First-principles data

1. MgRuSb in P4/nmm: a learned potential, at 300 K with vibrations, on a structure that the potential relaxed and DFT didn't MLIP atomic volume at 300 K with phonon contributions 19.46 Å^3/atom
2. Sr2GaNbO6 in I4/m: r2SCAN+rVV10 conduction-band effective mass 1.87 m0
3. cubic lutetium dihydride, (001) biaxial strain, ε = +1.5%: vdW-DF-cx near-Fermi-level density of states (DOS, window half-width ≈ 0.2 eV) 0.194 states/eV per atom, avg. Fermi velocity v_F 7.178 10⁵ m/s, E_strain 2.343 meV atom⁻¹, average of the two in-plane principal stresses (tension taken as positive) 2.379 GPa
4. CsAgCl2 in P4/nmm: rev-vdW-DF2 magnetization M 0.0 μB/atom